- Ba2ZnBi2 (Ibam): PET-MAD-S 1.6+D3(BJ) (machine-learned potential) unit cell volume (20 atoms) 745.7 Å³